DFT results

| compound | symmetry | method | result |
|---|---|---|---|
| Ca₂MgBi₂ | Cmc2₁ | HSE06+SOC | undoped electrical conductivity over relaxation time along the a axis at room temperature 0.020 ×10¹⁸ per Ω m s; undoped electrical conductivity over relaxation time along the a axis at 600 K 0.43 ×10¹⁸ per Ω m s; undoped electrical conductivity over relaxation time along the a axis at 900 K 1.6 ×10¹⁸ per Ω m s; intrinsic σ/τ along b at 600 K 0.22 ×10¹⁸ per Ω m s; intrinsic σ/τ along b at 900 K 0.71 ×10¹⁸ per Ω m s |
| ordered Cd₀.₇₅Zn₀.₂₅Te | P4̄3m | HSE06+SOC | intrinsic σ/τ at 900 K 0.00069 ×10¹⁸ per Ω m s |